Simulation summary

Q: What does r2SCAN give for Mg<sub>5</sub>NiCu<sub>4</sub> (P4/mmm, No. 123)?
A: The Ni 3d PDOS at E<sub>F</sub> (states/eV/Ni atom) is 0.62 and the Cu 3d PDOS at E<sub>F</sub> (states/eV/Cu atom) is 0.060.